Calculated properties

[r2SCAN] YBiO4 (space group P2/c): electron mass (at 2° from a) = 0.31 m_e, electron mass (at 2° from the normal to the ab plane) = 0.52 m_e, electron mass (along b) = 0.52 m_e
[r2SCAN+rVV10] PbThI6 (space group P-31c): electron mass (in the ab plane) = 1.2 m_e, electron mass (along c) = 0.71 m_e
[r2SCAN+rVV10] BaSn₃S₄ (space group Pm): electron mass (along b) = 0.20 m_e, electron mass (at 12° from the normal to the bc plane) = 0.35 m_e, electron mass (at 12° from c) = 2.4 m_e
[r2SCAN+rVV10] Sr₂LaPaBi₄ (space group P2/m): electron mass (along b) = 3.1 m_e, electron mass (at 6° from [101]) = 5.5 m_e, electron mass (at 6° from [10−1]) = 27 m_e
[r2SCAN] LiScSnF₆ (space group P312): electron mass (in the ab plane) = 1.3 m_e, electron mass (along c) = 1.4 m_e
[r2SCAN+U] CrTiO₄ (space group P2/c): electron mass (at 11° from the normal to the bc plane) = 1.1 m_e, electron mass (along b) = 3.6 m_e, electron mass (at 11° from c) = 7.0 m_e
[r2SCAN] Ba₃Ca₃Mo₂N₈ (space group P2₁2₁2₁): electron mass (along a) = 0.77 m_e, electron mass (along b) = 1.7 m_e, electron mass (along c) = 6.3 m_e
[r2SCAN+rVV10] YAgPuS₄ (space group Imma): electron mass (along c) = 16 m_e, electron mass (along b) = 18 m_e, electron mass (along a) = 33 m_e
[r2SCAN+rVV10] BaHgSnS4 (space group Ama2): electron mass (along c) = 0.23 m_e, electron mass (along a) = 0.45 m_e, electron mass (along b) = 0.52 m_e
[r2SCAN+rVV10] Rb₂KAlAs₂ (space group Ibam): electron mass (along a) = 0.17 m_e, electron mass (along b) = 0.21 m_e, electron mass (along c) = 0.21 m_e
[r2SCAN+rVV10] Li2CaThTe4 (space group P2/m): electron mass (along b) = 0.41 m_e, electron mass (along [101]) = 0.42 m_e, electron mass (at 2° from [10−1]) = 3.4 m_e
[r2SCAN] CsNaThF6 (space group P-3): electron mass (in the ab plane) = 7.3 m_e